Within MACE-MPA-0 (machine-learned potential), RhCo$_3$Pt$_2$ (Pmm2, no. 25) is found to have a unit-cell volume of 80.24 Å³, a number of formula units Z of 1 and a volume per atom of 13.37 Å³.
Within HSE12, Au3Zn2 (Immm) is found to have a unit-cell volume of 162.2 Å³ and a number of atoms in the cell of 10.